DFT results

Crystal, Symmetry, Functional, Remark, Result
AlGaN2, P4/mmm, WC, -, conventional cell volume 35.75 Å³; number of formula units Z 1
Nb₁₁TaSi₁₁B, No. 44, r²SCAN, -, conventional cell volume (48 atoms) 720.5 Å³; volume per atom 15.01 Å³
HgTl₂SiSe₄, No. 121, r2SCAN+rVV10, -, conventional cell volume (Z = 2) 428.3 Å³
BiSb₃Te₆, No. 44, PBEsol, -, conventional cell volume 621.5 Å³; number of atoms in the cell 20
Rh₃Ir, No. 187, SevenNet-l3i5 (machine-learned potential), -, conventional cell volume 115.1 Å³; number of atoms in the cell 8; volume per atom 14.38 Å³
Mn₅Ba₂Ge₃O₁₈, No. 174, PBE+U, -, conventional cell volume (Z = 1) 418.9 Å³
FeC₃O₃S, No. 2, r2SCAN+rVV10, -, conventional cell volume (Z = 4) 509.4 Å³
SnGeS₃, No. 14, rVV10, -, conventional cell volume 503.0 Å³; number of formula units Z 4
ZnCoSr₂O₂Se₂, No. 156, CHGNet 0.3.0+D3(BJ) (machine-learned potential), not the ground state, conventional cell volume 160.6 Å³; number of formula units Z 1
L21 SnCuNi₂, -, r²SCAN, -, conventional cell volume (Z = 4) 207.2 Å³
Ti₃Sb, No. 63, PBEsol, -, conventional cell volume (Z = 4) 273.6 Å³
gallium(II) oxide (GaO), No. 44, CHGNet 0.3.0 (machine-learned potential), -, conventional cell volume 127.1 Å³; number of formula units Z 4
BeK₂Rb₂As₂, No. 166, r²SCAN, -, "conventional cell volume (hexagonal axes, Z = 3) 769.0 Å³"
WInO₄, No. 65, r2SCAN+U, -, conventional cell volume (12 atoms) 145.3 Å³; volume per atom 12.11 Å³
NiTiSi₂, No. 123, BLYP, -, conventional cell volume (4 atoms) 54.34 Å³
Pd₅Ca, No. 191, LDA, -, conventional cell volume 102.0 Å³; number of formula units Z 1